First-principles data

Calculations on Al3La2Pt (space group R-3m) with DFT (r2SCAN) yield a reflectance (450 nm) of 60 %, a reflectance (550 nm) of 62 %, a reflectance (633 nm) of 62 % and a reflectance (650 nm) of 62 %. Calculations on HfRh6Zn5 (space group Cmmm) with DFT (r2SCAN) yield a reflectance (450 nm) of 48 %, a reflectance (550 nm) of 50 %, a reflectance (633 nm) of 51 % and a reflectance (650 nm) of 51 %. Calculations on AlGePd4 (space group Pmc2_1) with DFT (r2SCAN) yield a reflectance (450 nm) of 50 %, a reflectance (550 nm) of 57 %, a reflectance (633 nm) of 62 % and a reflectance (650 nm) of 62 %. With DFT (r2SCAN), we obtain for HfCo4Sn (space group F-43m) a reflectance (450 nm) of 53 %, a reflectance (550 nm) of 60 %, a reflectance (633 nm) of 62 % and a reflectance (650 nm) of 62 %. Calculations on YRh2Pt (space group R-3m) with DFT (r2SCAN) yield a reflectance (450 nm) of 60 %, a reflectance (550 nm) of 62 %, a reflectance (633 nm) of 65 % and a reflectance (650 nm) of 64 %. With DFT (r2SCAN), we obtain for Ni4RuAl5 (space group P4/mmm) a reflectance (450 nm) of 43 %, a reflectance (550 nm) of 45 %, a reflectance (633 nm) of 44 % and a reflectance (650 nm) of 45 %. With DFT (r2SCAN), we obtain for Fe6GaGe (space group P4/mmm) a reflectance (450 nm) of 51 %, a reflectance (550 nm) of 52 %, a reflectance (633 nm) of 53 % and a reflectance (650 nm) of 52 %. With DFT (r2SCAN), we obtain for Ge3Li8Zn2 (space group R-3c) a reflectance (450 nm) of 52 %, a reflectance (550 nm) of 49 %, a reflectance (633 nm) of 42 % and a reflectance (650 nm) of 41 %. Calculations on In2Mg7Ni2 (space group Immm) with DFT (r2SCAN) yield a reflectance (450 nm) of 72 %, a reflectance (550 nm) of 67 %, a reflectance (633 nm) of 65 % and a reflectance (650 nm) of 63 %. With DFT (r2SCAN), we obtain for Sc4BiPTe2 (space group P2/m) a reflectance (450 nm) of 35 %, a reflectance (550 nm) of 33 %, a reflectance (633 nm) of 36 % and a reflectance (650 nm) of 36 %. Calculations on MgPd2Au2 (space group C2/m) with DFT (r2SCAN) yield a reflectance (450 nm) of 52 %, a reflectance (550 nm) of 57 %, a reflectance (633 nm) of 59 % and a reflectance (650 nm) of 59 %. Calculations on Rh5Ga2Al (space group Pbam) with DFT (r2SCAN) yield a reflectance (450 nm) of 60 %, a reflectance (550 nm) of 63 %, a reflectance (633 nm) of 62 % and a reflectance (650 nm) of 62 %. With DFT (r2SCAN), we obtain for SSe2Zr2 (space group C2/c) a reflectance (450 nm) of 30 %, a reflectance (550 nm) of 27 %, a reflectance (633 nm) of 33 % and a reflectance (650 nm) of 35 %. Calculations on In3Lu5O (space group I4/mcm) with DFT (r2SCAN) yield a reflectance (450 nm) of 39 %, a reflectance (550 nm) of 58 %, a reflectance (633 nm) of 59 % and a reflectance (650 nm) of 59 %. Calculations on Co4GaV3 (space group P4/mmm) with DFT (r2SCAN) yield a reflectance (450 nm) of 58 %, a reflectance (550 nm) of 59 %, a reflectance (633 nm) of 59 % and a reflectance (650 nm) of 58 %. Calculations on CuRh2O4 (space group Fd-3m) with r²SCAN+U yield a reflectance (450 nm) of 30 %, a reflectance (550 nm) of 24 %, a reflectance (633 nm) of 26 % and a reflectance (650 nm) of 25 %.